Ag$_3$Al$_5$ (Cm, monoclinic) / DFT (PBEsol) / lowest Γ-point phonon frequency excluding acoustic modes (imaginary reported as negative): 75.51 cm-1
CaV$_2$O$_4$ (Fd$\bar{3}$m, cubic) / DFT (PBEsol) / lowest Γ-point phonon frequency excluding acoustic modes (imaginary reported as negative): -103.7 cm-1
Pt$_2$CoAl$_3$ (P4/mmm, tetragonal), -0.75% [110] uniaxial strain / HISS / lowest Γ-point phonon frequency excluding acoustic modes (imaginary reported as negative): 52.31 cm-1
Ta$_2$Ni (I4/mmm, tetragonal) / DFT (r2SCAN) / lowest Γ-point phonon frequency excluding acoustic modes (imaginary reported as negative): 102.3 cm-1
AlB2P3 (P3m1), at 4 GPa / DFT (PBEsol) / lowest Γ-point phonon frequency excluding acoustic modes (imaginary reported as negative): 100.8 cm-1
YZrAl4 (F-43m) / PET-MAD-S 1.6 (machine-learned potential) / lowest Γ-point phonon frequency excluding acoustic modes (imaginary reported as negative): 159.8 cm-1
10H-ZnS (P6$_3$mc, hexagonal), -2.4% equibiaxial strain in (0001), other strain components zero / DFT (r2SCAN) / lowest Γ-point phonon frequency excluding acoustic modes (imaginary reported as negative): 27.09 cm-1 / ε$_∞$ (isotropic average): 5.446 / polarization-averaged long-wavelength refractive index: 2.334 / double refraction (n$_e$ − n$_o$): 0.031; vs expt.: unstrained ZnS (phase not stated): electronic permittivity = 5.07 (square of refractive index, labelled sodium D line), refractive index = 2.37 (bulk value); unstrained ZnS (wurtzite, P63mc): size of the birefringence = 0.004 (single crystal, at 1400 nm)
TiTa$_3$Nb$_2$C$_3$ (P3m1, trigonal) / PET-OMat-S (machine-learned potential) / lowest Γ-point phonon frequency excluding acoustic modes (imaginary reported as negative): 42.75 cm-1
In$_2$Mg (C2/m, monoclinic) / DFT (PBEsol) / lowest Γ-point phonon frequency excluding acoustic modes (imaginary reported as negative): 54.41 cm-1
Ra2LaMoO6 (Fm-3m), -1.5% biaxial strain in the (001) plane / PET-MAD-S 1.6 (machine-learned potential) / lowest Γ-point phonon frequency excluding acoustic modes (imaginary reported as negative): -58.48 cm-1
La$_2$PtTe (R$\bar{3}$m, rhombohedral) / DFT (PBEsol) / lowest Γ-point phonon frequency excluding acoustic modes (imaginary reported as negative): 74.38 cm-1
SrHgSn (P6$_3$mc, hexagonal), -1% [0001] uniaxial strain / hybrid DFT (HSE06) / lowest Γ-point phonon frequency excluding acoustic modes (imaginary reported as negative): 50.22 cm-1